Simulation summary

At the r2SCAN+rVV10 level, C11H21NO4 (space group P21) shows a VB1–VB2 splitting of 0.00 eV. At the DFT (r2SCAN) level, calcium carbonate (space group No. 150) shows a VB1–VB2 splitting of 0.02 eV.